First-principles data

Compound	Space group	Method	Result
Br2Ca2O2Zn	C2/m	MACE-MPA-0 (machine-learned potential)	conventional cell volume (14 atoms) 277.6 Å³
LuBiSe3	Cmc21	vdW-DF3-opt2	conventional cell volume 552.2 Å³; number of formula units Z 4